r2SCAN gives orthorhombic Pd5AuIn6 [Cmmm, orthorhombic] an E above hull of 37 meV per atom, an atomization energy per atom of 3.68 eV atom⁻¹, a total DOS at the Fermi energy of 0.31 per eV per atom, an unrenormalized Sommerfeld coefficient γ0 of 8.9 mJ/(mol K²), a crystallographic density Dx of 11.01 g/cm3 and a heat of formation with spin-orbit effects included of -0.488 eV atom⁻¹. r2SCAN predicts that orthorhombic ordered Fe2Ga0.5Al2.5 [Pmmm, orthorhombic] has an E above hull of 91 meV per atom, an atomization energy per atom of 4.09 eV atom⁻¹, a total DOS at the Fermi energy of 0.38 per eV per atom, an unrenormalized Sommerfeld coefficient γ0 of 4.45 mJ/(mol K²) and a crystallographic density Dx of 5.49 g/cm3. r2SCAN predicts that monoclinic BaPt2As2 [P21/m, monoclinic] has an E above hull of 63 meV per atom, an atomization energy per atom of 4.68 eV atom⁻¹, a total DOS at the Fermi energy of 0.56 per eV per atom, an unrenormalized Sommerfeld coefficient γ0 of 6.60 mJ/(mol K²), a crystallographic density Dx of 10.63 g/cm3 and a heat of formation with spin-orbit effects included of -0.830 eV atom⁻¹. r2SCAN gives hexagonal ZrNi5 [P6/mmm, hexagonal] an E above hull of 30 meV per atom, an atomization energy per atom of 5.10 eV atom⁻¹, a total DOS at the Fermi energy of 0.80 per eV per atom, an unrenormalized Sommerfeld coefficient γ0 of 11.28 mJ/(mol K²) and a crystallographic density Dx of 8.52 g/cm3. As measured, ZrNi5 (AuBe5 type, F-43m) has a Sommerfeld coefficient of 34.5 mJ/(mol K²).